Computed values

With r²SCAN, we obtain for a H$_6$K$_2$RuSn(111) slab (Fm$\bar{3}$m) an E$_{surf}$ of 0.19 J/m^2.